Formula, Symmetry, System, Method, Remark, γ_surf [J/m2]
Si₁₁As₄, No. 216, (111) face, r²SCAN, may be polar, 1.3